At the PBE level, MgPd (Pm-3m) (on the lattice of MgAu) shows a Drude ħω_p (rms average over x, y and z) of 7.387 eV and a ρ0λ averaged over transport directions of 8.567 10⁻¹⁶ Ω m².